DFT results

CdB2PbO6 (space group R-3, rhombohedral), (10-10)-plane biaxial strain: +1.2% / r2SCAN / min. optical phonon freq. at Γ (imag. as negative): 113.6 cm-1 / mean clamped-ion dielectric constant: 4.118 / isotropically averaged refractive index n(λ → ∞): 2.029
magnesium antimonate (MgSb2O6) (space group C2/m, monoclinic) / PBEsol / min. optical phonon freq. at Γ (imag. as negative): -46.47 cm-1 / mean clamped-ion dielectric constant: 4.203 / isotropically averaged refractive index n(λ → ∞): 2.050 [experimental value: MgSb2O6 (bystromite, P42/mnm): refractive index = 1.885 (at 589 nm)]
TiTaCSi (space group Pmm2, orthorhombic) / PET-MAD-S 1.6 (machine-learned potential) / min. optical phonon freq. at Γ (imag. as negative): 96.17 cm-1
zinc-blende ZnS, uniaxial strain ε = +2% along [001] / PBEsol / min. optical phonon freq. at Γ (imag. as negative): 276.7 cm-1 / mean clamped-ion dielectric constant: 6.072 / isotropically averaged refractive index n(λ → ∞): 2.464 / signed birefringence (nε − nω): 0.022 [experimental value: unstrained ZnS (sphalerite, F-43m): refractive index = 2.37 (at 589 nm); unstrained ZnS (wurtzite, P63mc): size of the birefringence = 0.004 (single crystal, at 1400 nm); unstrained ZnS (zincblende, F-43m): electronic permittivity = 5.07]